- Na2PuS3 [C2/m, No. 12]: r²SCAN shifted to the HSE06 gap zero-frequency electronic refractive index 2.39, high-frequency dielectric constant ε_∞ 5.72, real refractive index (589 nm) 2.87, Δn(λ → ∞) 0.305, birefringence (λ = 589 nm) 0.877, threshold energy for direct absorption of 1 per micrometer 1.80 eV
- spinel cobalt rhodite: HSE high-frequency dielectric constant ε_∞ 6.15, n 2.48, birefringence 0.000, below-gap reflectance 0.181, electronic dipole polarizability 11.7 Å³ per formula unit
- Ir6NiGa5 (001) surface [Immm, No. 71], 19.1 Å film: HSE electronic density of states near the Fermi level (within about 0.2 eV) 0.203 states/eV per atom, spin polarization ratio near the Fermi energy 2.53 %, maximum local spin moment 1.339 Bohr magnetons
- La2PdAl6Si4 [R-3m, No. 166]: r²SCAN interband part of Im ε(ω) at a photon energy of 0.5 eV 19, interband part of Im ε(ω) at a photon energy of 0.75 eV 23, interband part of Im ε(ω) at a photon energy of 1 eV 23, interband part of Im ε(ω) at a photon energy of 1.25 eV 16, interband part of Im ε(ω) at a photon energy of 1.5 eV 15, interband part of Im ε(ω) at a photon energy of 2 eV 21
- Pd2Cu3Ag2 [C2/m, No. 12]: r²SCAN unscreened intraband plasma energy 6.17 eV, minimum Drude plasma frequency over polarization directions 5.37 eV, localized surface plasmon resonance quality factor −ε_1/ε_2 at 633 nm 0.62, solar absorptance α_s (opaque) 32 %, light transmittance τ_v of a 10 nm layer 33 %, spectral width of the hyperbolic regime 0.00 eV
- Sc2RhPuO8 [Cmmm, No. 65]: r²SCAN+U ΔE_f -2.7 eV per atom
- stannite Cu2MnSnSe4 [I-42m], (110) surface, ending in Cu2Se2 over MnSnSe2, from the bulk band edges: r²SCAN conduction band minimum below the vacuum level 5.3 eV
- PdPt2Te6 [P-31m]: r²SCAN+rVV10 shear modulus μ 33.2 GPa, modulus of elasticity 83.8 GPa, transverse contraction ratio 0.26, crystallographic density D_x 9.38 g/cm³, incompressibility K 50.9 GPa, universal anisotropy 1.8